| formula | space group | case | theory | remark | result | lab value |
|---|---|---|---|---|---|---|
| MgCd2O3 | Cmc21 | neutral Mg vacancy, Mg-rich | r²SCAN | - | E_f 9.39 eV | - |
| monoclinic ZrO₂ | P2₁/c | magnesium-germanium pair (Mg_Zr–Ge_Zr) | r²SCAN | the host may rearrange around Ge_Zr–Mg_Zr(0) | ε(0/−2) − E_v 0.80 eV | - |
| Ag1 Cu1 In2 Se4 | I-42m | conduction-band electrons | HSE06 with spin–orbit coupling | - | maximum S²σ/τ at 900 K for abs(S) ≥ 100 μV/K 5.5 ×10¹⁰ W/(m K² s) | - |
| BiNb3O10 | P-1 | - | HSE | - | calculated band gap E_g 1.99 eV | - |
| film of Fm-3m HfO₂(110) on P-4m2 InGaSb₂(112) [zincblende (110)] | - | - | r²SCAN+rVV10 with HSE06 band edges | - | valence band offset (HfO₂ relative to InGaSb₂) -3.42 eV; conduction band offset (HfO₂ relative to InGaSb₂) 1.90 eV | - |
| L10 PtPd | P4/mmm | - | SOGGA | - | volume per atom 14.5 Å³ per atom | - |
| As1 Co4 P3 Se4 | Cm | - | PET-MAD-S 1.6 (machine-learned potential) | without LO-TO splitting | highest-frequency Γ mode without LO–TO splitting 376 cm-1 | - |
| Co4 Mn3 Zn1 | R-3m | - | GAM | doubtful: it includes the strain energy of another functional's geometry | heat of formation 0.01 eV per atom | - |
| Cr1 Ni1 O3 | P-1 | - | HSE | - | max. abs. magnetic moment per Cr atom (within atomic spheres) 1.67 μ_B; max. abs. magnetic moment per Ni atom (within atomic spheres) 1.67 μ_B | - |
| Au2 Ca3 Ga9 | Immm | - | r²SCAN | - | heat of formation -0.50 eV per atom | - |
| Al1 Ni2 Rh1 | P4/mmm | using the Pt₂RhAl cell parameters | HISS | - | near-Fermi-level density of states (DOS, window half-width ≈ 0.2 eV) 0.290 states/eV per atom; spin polarization near the Fermi level -23.53 %; maximum spin magnetic moment on a single atom 0.981 μ_B | - |
| Mg2GaSi | Amm2 | -1.5% uniaxial strain along [100] | r²SCAN | - | lattice parameter a 3.857 Å; lattice constant b 4.114 Å; c lattice constant 9.577 Å; mass density 3.201 g cm⁻³; average nearest-neighbour interatomic distance 2.576 Å; d_min(Ga–first shell) 2.446 Å | - |
| BaGa4O7 | P63/m | holes | r²SCAN with spin–orbit coupling | - | S at carrier concentration 1e+18 cm⁻³ and T = 900 K 878 μV/K; S at carrier concentration 1e+19 cm⁻³ and T = 900 K 679 μV/K; S at carrier concentration 1e+20 cm⁻³ and T = 900 K 481 μV/K; S at carrier concentration 1e+21 cm⁻³ and T = 900 K 284 μV/K | - |
| ordered Ba₅Sb₀.₅P₃.₅ | C2 | - | HSE | doubtful: it includes the strain energy of another functional's geometry | excess enthalpy over a mechanical mixture of Cmce Ba₅P₄ and Cmce Ba₅Sb₄ 18.07 meV atom⁻¹ | - |
| Co1 Ni5 Pd12 | Cmmm | - | r²SCAN | - | volume per atom 13.7 Å³ per atom | - |
| YHf6Ru4Al | P4/mmm | - | r²SCAN | - | heat of formation -0.54 eV per atom | - |
| Al1 Sc1 Y1 | P-62m | - | r²SCAN | - | net magnetization 0.23 T; spin polarisation P(E_F) 42 % | - |
| Ni6 Pd2 Pt1 | P4₂/mnm | - | r²SCAN | - | V_zz at the Pd nucleus 1.39 ×10²¹ V/m²; quadrupole asymmetry parameter for palladium 0.48; magnitude of the Pd quadrupole coupling constant 22.1 MHz; highest Pd NQR frequency 6.37 MHz | - |
| C₉H₁₄F₅PSe | P-1 | - | r²SCAN+rVV10 | - | V_zz at the P nucleus 5.29 ×10²¹ V/m²; quadrupole asymmetry parameter for phosphorus 0.35; V_zz at the Se nucleus 51.5 ×10²¹ V/m²; quadrupole asymmetry parameter for selenium 0.06 | - |
| B18 Co1 W5 | P3m1 | - | r²SCAN | - | mass density 9.00 g cm⁻³; decomposition energy (negative if stable) 102 meV atom⁻¹; atomization energy per atom 6.68 eV per atom; density of states at the Fermi level 0.27 per eV per atom | - |
| HgZn2CdTe4 | Pm | - | HSE | - | largest normal-mode wavenumber at the simulation cell's Brillouin-zone center 175.5 cm-1; excess enthalpy over a mechanical mixture of Pmm2 HgZn₃Te₄ and Pmm2 HgCd₃Te₄ 3.810 meV atom⁻¹ | - |
| C1 Si1 | P-6m2 | -2% strain applied along the [0001] axis | HSE | - | calculated band gap E_g 2.52 eV | unstrained C1 Si1 (hexagonal, P63mc): band gap = 2.86 eV (single crystal, 300 K, indirect, optical absorption) |
| MoP | P-6m2 | -1.5% biaxial strain in the (11-20) plane | r²SCAN | - | ε_⊥ (normal to the (11-20) plane) 1.231 % | - |
| Au1 Ba2 Co1 N1 | P4/mmm | under 1.5 GPa | rev-vdW-DF2 | - | near-Fermi-level density of states (DOS, window half-width ≈ 0.2 eV) 0.468 states/eV per atom | - |
| La1 Pm2 Rb3 S6 | C2/m | - | HSE | 4f levels left out | calculated band gap E_g 3.25 eV | - |
| InAl3As3Sb | Amm2 | - | HSE | - | CBM effective mass 0.11 m_0 | - |
| Co3 La2 | P-3m1 | - | r²SCAN+rVV10 | - | interband ε_2 at 0.5 eV 32; interband ε_2 at 0.75 eV 40; interband ε_2 at 1 eV 22; interband ε_2 at 1.25 eV 25; interband ε_2 at 1.5 eV 28; interband ε_2 at 2 eV 24 | - |
| Au2 Ca1 Mg9 | I4₁/amd | - | r²SCAN | - | optical reflectivity R at 450 nm 74 %; optical reflectivity R at 550 nm 75 %; optical reflectivity R at 633 nm 78 %; optical reflectivity R at 650 nm 79 % | - |
| Ba2 Bi1 In1 S5 | Cmc2₁ | - | r²SCAN+rVV10 | - | net magnetic moment μ 0.00 μB per atom | - |
| S2 W1 | P-6m2 | sulfur interstitial (Sᵢ), at the chemical potential limit most favorable to the defect | r²SCAN+rVV10 with HSE06 band edges | further charges may be stable | E_f(q = 0, E_F = E_VBM) 1.81 eV; E_f(q = -1, E_F = E_VBM) 4.02 eV; E_f(q = -2, E_F = E_VBM) 4.76 eV | - |
| Cu1 Ni5 Se8 | F-43m | - | r²SCAN | - | D(E_F) 0.51 per eV per atom | - |
| La3In2Ga | P-3m1 | +1.5% uniaxial strain along [11-20] | r²SCAN+D3(BJ) | - | near-Fermi-level density of states (DOS, window half-width ≈ 0.2 eV) 0.492 states/eV per atom; strain energy per atom 1.210 meV atom⁻¹; uniaxial tensile stress (negative in compression) 0.906 GPa | - |